DFT results

At the DFT (LDA) level, the vanadium boride VB [Fm-3m, No. 225] shows a conventional cell volume of 74.55 Å³ and a number of atoms in the cell of 8.
According to DFT-PBEsol, D03 GaMn3 [Fm-3m, No. 225] (remark: not the ground state) has a volume of the conventional unit cell (Z = 4) of 180.2 Å³.
According to PET-OMat-S (machine-learned potential), Pd2CuPt3Rh3Ti3 [P-1, No. 2] has a unit cell volume of 175.5 Å³ and a number of formula units Z of 1.
According to PET-MAD-S 1.6 (machine-learned potential), Zr2TiNbSi4 [Pm] has a cell volume V of 130.6 Å³, a number of formula units Z of 1 and a volume per atom of 16.32 Å³.
According to GFN1-xTB (tight binding), the indium gallium nitride InGa5N6 [Cm, No. 8] has a cell volume of 326.0 Å³, a number of atoms in the cell of 24 and a volume per atom of 13.59 Å³.
According to DFT (r2SCAN), InPaB2O6 [C2/c, No. 15] has a volume of the unit cell of 541.2 Å³ and a number of atoms in the cell of 40.
At the PBE+D3(BJ) level, ReMoS2Se2 [P3m1, No. 156] shows a cell volume V (6 atoms) of 108.8 Å³.
At the DFT-PBEsol level, the potassium platinum bromide K2PtBr4 [P4/mmm, No. 123] shows a unit cell volume of 232.1 Å³ and a number of atoms in the cell of 7.
According to DFT (r2SCAN), the magnesium boride MgB [Cmcm, No. 63] has a cell volume of 98.08 Å³ and a number of atoms in the cell of 8.
According to r²SCAN+rVV10, C12H8CuN8NiO4 [C2/c, No. 15] has a cell volume of 1669 Å³, a number of atoms in the cell of 136 and a volume per atom of 12.27 Å³.
At the hybrid DFT (HSE06) level, the scandium carbide Sc3C [Immm, No. 71] shows a cell volume (8 atoms) of 156.6 Å³ and a volume per atom of 19.57 Å³.
At the MACE-MPA-0 (machine-learned potential) level, GaInPSb [R3m, No. 160] shows a volume of the conventional unit cell (hexagonal axes) of 343.9 Å³ and a number of formula units Z of 3.
At the DFT (r2SCAN) level, ScB3F12 [P6_3/m, No. 176] shows a unit-cell volume of 354.9 Å³ and a number of formula units Z of 2.
According to DFT (r2SCAN), the tungsten aluminum silicide W2Al4Si [C2/m, No. 12] has a unit cell volume (14 atoms) of 205.0 Å³.
According to DFT (LDA), Al4Se3SCl4 [P3m1, No. 156] has a volume of the unit cell (12 atoms) of 286.7 Å³.
According to DFT (r2SCAN), G-La2Si2O7 [P2_1/c, No. 14] has a unit cell volume of 631.4 Å³ and a number of atoms in the cell of 44.
According to DFT (r2SCAN), the zirconium copper oxide Zr4CuO2 [Cmcm, No. 63] has a unit cell volume (28 atoms) of 424.5 Å³.
According to r²SCAN+D3(BJ)-ATM, RuB [I41md] has a cell volume (8 atoms) of 80.54 Å³.
According to hybrid DFT (HSE06), the rubidium lithium hydride Rb4LiH5 [R-3m, No. 166] has a volume of the unit cell (hexagonal axes) of 693.4 Å³ and a number of formula units Z of 3.
According to DFT-PBE, NaBO2 [R-3c, No. 167] has a unit cell volume (hexagonal axes) of 821.5 Å³, a number of atoms in the cell of 72 and a volume per atom of 11.41 Å³.
According to PET-OMat-S (machine-learned potential), V4Co5Bi5 [I-4] has a unit-cell volume of 518.6 Å³ and a number of formula units Z of 2.
According to DFT-PBE, the Ti-Ta-Ru-Al compound TiTaRuAl [P4mm, No. 99] has a unit cell volume of 64.49 Å³ and a number of formula units Z of 1.
At the hybrid DFT (HSE06) level, Al5As4P [I-4] shows a conventional cell volume of 446.8 Å³ and a number of formula units Z of 2.
According to hybrid DFT (HSE06), SrScAu2Ga2 [P-3m1] has a conventional cell volume of 131.1 Å³ and a number of formula units Z of 1.
At the DFT (r2SCAN) level, the manganese scandium hafnium nitride MnSc2Hf2N5 [C2/m, No. 12] shows a unit cell volume of 227.6 Å³ and a number of atoms in the cell of 20.
At the DFT (r2SCAN) level, SiGe [P-3m1, No. 164] shows a unit cell volume of 85.38 Å³ and a number of atoms in the cell of 4.
According to DFT (r2SCAN), AgZn2GaTe4 [Pm] has a unit cell volume of 238.5 Å³ and a number of atoms in the cell of 8.
At the r²SCAN+SOC level, SrCaAu2 [Fm-3m] shows a cell volume V of 406.1 Å³ and a number of formula units Z of 4.
According to DFT (r2SCAN), the copper palladium oxide CuPdO2 [Pmna, No. 53] has a unit cell volume of 92.48 Å³ and a number of atoms in the cell of 8.
At the HSE06+D3 level, CaN2Cl2 [C2/m] shows a unit cell volume of 264.4 Å³ and a number of atoms in the cell of 10.
According to DFT-PBEsol, the Co-Pd-Ni compound Co2PdNi [P2_1/m, No. 11] has a volume of the conventional unit cell (8 atoms) of 93.02 Å³ and a volume per atom of 11.63 Å³.
According to DFT-PBEsol, the zirconium hafnium oxide ZrHf2O6 [C222, No. 21] has a cell volume V of 442.5 Å³, a number of formula units Z of 2 and a volume per atom of 24.58 Å³.